Calculated properties

formula, space group, method, remark, result
Ru2NiCu5, P3m1, r2SCAN, -, volume of the unit cell 96.93 Å³; number of formula units Z 1; volume per atom 12.12 Å³
CaCo2Pb2, I4/mmm, MS0, -, volume of the unit cell (10 atoms) 210.0 Å³
InCdBiBr6, P312, PET-OMAD-S (machine-learned potential), -, volume of the unit cell (9 atoms) 313.7 Å³
CaMn3Te4, "P-3m1, no. 164", PBE, not the ground state, volume of the unit cell (8 atoms) 203.3 Å³; volume per atom 25.41 Å³
LuCuAl, "P6_3/mmc, no. 194", HSE06, -, volume of the unit cell 113.4 Å³; number of atoms in the cell 6; volume per atom 18.90 Å³
BeRuSi, I4mm, SevenNet-l3i5+D3(BJ) (machine-learned potential), -, volume of the unit cell 65.50 Å³; number of formula units Z 2
terbium orthoferrite (TbFeO3), "Pnma, no. 62", BLYP, -, volume of the unit cell (20 atoms) 238.4 Å³; volume per atom 11.92 Å³
ordered Hf0.5Zr0.5Nb2N3, "C2/m, no. 12", PW91, -, volume of the unit cell 272.4 Å³; number of atoms in the cell 24
Au2Sn, "I4/mmm, no. 139", SOGGA, -, volume of the unit cell (6 atoms) 113.9 Å³
CdZn2S3, "Cmc2_1, no. 36", r2SCAN+rVV10, -, volume of the unit cell (Z = 4) 505.7 Å³
zirconium monotelluride (ZrTe), "P-6m2, no. 187", r2SCAN+rVV10, -, volume of the unit cell 48.12 Å³; number of atoms in the cell 2
Rb2Mn3Se4, "Ibam, no. 72", r2SCAN, -, volume of the unit cell (36 atoms) 1004 Å³